Computed values

thorium beryllium silicide ThBe2Si2 in #139 | r2SCAN+rVV10 | enthalpy of formation -0.3 eV per atom
VWCN in R3m | GGA-PBEsol | lowest optical phonon frequency at Γ (imaginary shown as negative) 192.1 cm⁻¹
lutetium cobalt silicide LuCo2Si2 in #139 | r²SCAN | α_sol (flat surface) 44 % | −Re(ε)/Im(ε) at a wavelength of 633 nm 0.25 | R(633 nm) 52 % | difference in %R between polarizations (λ = 633 nm) 26 points | plasma frequency anisotropy ωp,mid/ωp,max along the principal axes 0.69
FeI2, Ga substituting for Fe in a sheet, under +0.5% of biaxial strain in its plane, 25% Ga | WC (remark: not the ground state) | spin polarization around the Fermi energy -78.80 % | total spin moment per cell 11.52 Bohr magnetons | max. atomic spin moment ms 3.388 Bohr magnetons